At the LDA level, the (001) surface of ZrNiSi2 (Cmcm) (5.7 Å film) shows a DOS within ~0.2 eV of EF of 0.660 states/eV per atom.